formula, symmetry, method, result
Co2(SO4)3, P-1, r2SCAN+U, cell volume (34 atoms) 427.4 Å³
Ba3SrSn2S8, C2, rev-vdW-DF2, cell volume 839.9 Å³; number of formula units Z 2
WMoSe3Te, P3m1, HSE06+D3(BJ), cell volume 119.1 Å³; number of formula units Z 1
Co4HfTiSi4, Cmmm, RPBE, cell volume 268.3 Å³; number of atoms in the cell 20